Q: What does r2SCAN+rVV10 give for orthorhombic Fr2LiPS4 (Fddd, #70)?
A: The hole eff. mass (b direction) is 2.4 m_0, the mh* along a is 2.5 m_0 and the hole eff. mass (c direction) is 9.4 m_0.

Q: What does r2SCAN+rVV10 give for Sr2ZnBiAs (Cmc21)?
A: The hydrostatic pressure coefficient of the energy gap is -21.2 meV/GPa, the calculated derivative of the band gap with respect to ln V is 0.78 eV, the calculated hydrostatic deformation potential of the lowest direct gap (dE/d ln V) is -1.39 eV and the modulus of hydrostatic compression is 36.9 GPa.

Task: estimate the r²SCAN result for trigonal Zn4MnS5 (P3m1, #156) (at 300 K).
Answer: κL along a 22 W/m-K, κL along b 22 W/m-K and lattice part of the thermal conductivity along c 14 W/m-K

Q: What does r2SCAN shifted to the HSE06 gap give for cubic Ba2TmSbO6 (Fm-3m, #225)?
A: The energy at which direct absorption first reaches 10 per micrometre is 6.74 eV, the direct-transition absorption coefficient α(589 nm) is 0.00 per μm and the ideal solar cell efficiency for a 0.5 μm thick absorber with direct absorption only is 0.0 %.

Task: estimate the r²SCAN result for hexagonal LaAu6Al4 (P-6m2, #187).
Answer: Bader volume averaged over La sites 21.8 Å^3, Bader volume averaged over Au sites 24.9 Å^3 and Bader volume averaged over Al sites 7.9 Å^3

Task: estimate the r²SCAN result for the (10-10) facet of HP-bismuth oxide.
Answer: surface formation energy 0.40 J/m2

Q: What does r²SCAN give for a Zr-for-Sn substitution in rocksalt tin telluride (1 in 16) (remark: doubtful: the run may have ended in a false, metastable or unconverged electronic or spin state)?
A: The mean distance between the dopant and its 6 nearest neighbours is 3.011 angstrom.

Q: What does LDA give for tetragonal BaRh2Sb2 (I4/mmm, #139)?
A: The softest optical mode frequency at q = 0 (negative if unstable) is 76.39 1/cm.

Task: estimate the r²SCAN result for trigonal AlSnAsO6 (P-31c, #163).
Answer: r2SCAN band gap before spin-orbit correction 2.60 eV

Q: What does PET-OMAD-S (machine-learned potential) give for cubic Lu3Al (Pm-3m, #221)?
A: The longitudinal sound speed in the polycrystalline material is 3.621 km s⁻¹, the transverse elastic wave velocity in the polycrystal is 2.109 km s⁻¹ and the θD^el is 241.6 K.

Task: estimate the r²SCAN result for hexagonal Ru3GaGe2 (P6/mmm, #191) (P6/mmm order with 60% unlike pairs).
Answer: mean atomic volume 16.5 Å³/atom

Task: estimate the HSE06+D3 result for CuBe2GaTe4 (I-42m).
Answer: calculated smallest direct band-gap energy Eg,dir 2.35 eV, crystallographic density Dx 5.80 g/cc and energy above the lowest-energy combination of other phases 19 meV per atom

Task: estimate the r2SCAN+rVV10 result for amorphous 46Nb2O5-54TiO2 (mol%) (remark: a learned potential made the glass).
Answer: dens. 4.293 g/cc, Young's modulus of elasticity 83.233 GPa, average coordination number of the cations 5.579, average bond length 1.947 angstrom and formation energy -2.990 eV per atom

Q: What does r²SCAN give for hexagonal Ta4C2AsP (P-6m2, #187)?
A: The product of resistivity and electron mean free path along the least favourable axis is 12.6 ×10⁻¹⁶ Ω m².

Q: What does r2SCAN+U give for hexagonal AgCuCr2O4 (P-6m2, #187)?
A: The mn* parallel to the (001) plane is 2.5 m_0 and the electron effective mass along the c axis is 4.9 m_0.

Task: estimate the vdW-DF3-opt2 result for a neutral O interstitial in rhombohedral Cu4BiP10 (R3m, #160) (30-atom cell).
Answer: DOS near EF (about ±0.4 eV) 0.071 states/eV per atom